Q: What does r²SCAN give for KNaLa2V2O8 [P4mm, #99]?
A: The volume is 13.4 Å³/atom.

Q: What does SOGGA11-X give for Mg2PN3 [Cmc21, #36] (uniaxially strained by +0.5% along [001])?
A: The calculated minimum direct band gap is 8.061 eV.